First-principles data

compound  symmetry  theory  result
Nb5Mo3C4  Cm  DFT (r2SCAN)  unit cell volume 323.1 Å³; number of atoms in the cell 24; volume per atom 13.46 Å³
KPb2Cl6  P42/mnm  r2SCAN+rVV10  unit cell volume (Z = 2) 586.8 Å³
Zn2Si2S3Te3  C2/m  rev-vdW-DF2  unit cell volume 438.3 Å³; number of formula units Z 2; volume per atom 21.92 Å³
magnesium germanium nitride  R3m  DFT (PBE)  unit cell volume (hexagonal axes, 12 atoms) 147.4 Å³